First-principles data

DFT (r2SCAN) predicts that the (010) surface of CoAsS (space group Pca21) (ending in S over Co) has a position of filled surface states above the valence band edge of 0.21 eV, an onset of empty surface states below the bulk CB edge of 0.13 eV and an azimuthally averaged tensile surface stress of 0.2 N/m.
r2SCAN+U predicts that the (112̄0) surface of rhombohedral GaCr(BO₃)₂ (space group R3̄) (top layer O, then 2 O) has a position of filled surface states above the valence band edge of 0.26 eV, an onset of empty surface states below the bulk CB edge of 0.94 eV and an azimuthally averaged tensile surface stress of 1.5 N/m.
DFT (r2SCAN) gives the (001) surface of Ba8Al10O5(BO3)12 (space group P-1) (ending in 2 Ba over O6B) a position of filled surface states above the valence band edge of 0.11 eV and an azimuthally averaged tensile surface stress of -0.1 N/m.